Simulation summary

At the r2SCAN level, Zr3Ca2O8 [No. 12] shows a conventional cell volume of 372.1 Å³ and a number of formula units Z of 2.